* V$_2$RuN [P6$_3$/mmc]: DFT (r2SCAN) hull distance 48 meV per atom, cohesive energy (E$_{coh}$) 5.91 eV/atom, N(E$_F$) 0.57 per eV per atom, γ$_{band}$ 5.32 mJ/(mol K²), mass per unit volume 8.10 g/cc
* Sc$_3$AlSi$_2$ [Immm]: r2SCAN, quasi-harmonic to first order, at constant pressure, with the electrons' part, if any heat capacity at constant pressure at 300 K (r2SCAN) 138.6 J/(mol K)
* Nb$_4$GeSiN$_2$ [P$\bar{6}$m2]: PBEsol+DMFT Sommerfeld coefficient 9.160 mJ/(mol K²)
* Ag5TeO5 [C2/m]: DFT (r2SCAN) hull distance 62 meV per atom, cohesive energy (E$_{coh}$) 3.24 eV/atom, N(E$_F$) 0.07 per eV per atom, γ$_{band}$ 1.9 mJ/(mol K²), mass per unit volume 7.59 g/cc, E$_{form}$ (SOC) -0.434 eV/atom
* MoVPt$_2$Se$_8$ [P2/m]: PBEsol+DMFT Sommerfeld coefficient 61.79 mJ/(mol K²)
* BaO [P63/mmc]: DFT (r2SCAN) lowest optical-branch frequency at the BZ center (negative for an imaginary mode) 76.39 1/cm, orientation-averaged linear thermal expansion coefficient α$_L$(300 K) 9.384 ×10⁻⁶ K⁻¹, CTE perpendicular to c at 300 K 5.628 ×10⁻⁶ K⁻¹, linear expansion coefficient α$_{∥c}$ at 300 K 16.90 ×10⁻⁶ K⁻¹, mean Gruneisen parameter ⟨γ⟩ (300 K) 1.114, heat capacity C$_p$ at 300 K 46.72 J/(mol K); vs experimental value: BaO (B1, Fm-3m): linear thermal expansion coefficient 17.8 10⁻⁶/K (293 to 1148 K); BaO (Fm-3m): Grüneisen parameter 1.56, heat capacity 47.78 J/(mol K); BaO (cubic, Fm-3m): linear thermal expansion coefficient 17.8 10⁻⁶/K
* Ca$_2$MgPt$_4$Al$_3$ [P$\bar{4}$m2]: DFT (r2SCAN) hull distance 16 meV per atom, cohesive energy (E$_{coh}$) 4.98 eV/atom, N(E$_F$) 0.39 per eV per atom, γ$_{band}$ 9.2 mJ/(mol K²), mass per unit volume 8.51 g/cc, E$_{form}$ (SOC) -1.018 eV/atom
* Ag$_3$Sn-based alloy with site fractions of 4/18 Au on the Ag sublattice and 2/6 Sb on the Sn sublattice: DFT (r2SCAN) volume change on formation from the elements -5.86 %, formation enthalpy -0.0163 eV/atom, formation energy relative to competing phases 0.048 eV/atom